DFT results

Calculations on BaAu2ZnAl (I-4m2) with r²SCAN yield a unit cell volume of 230.6 Å³ and a number of formula units Z of 2.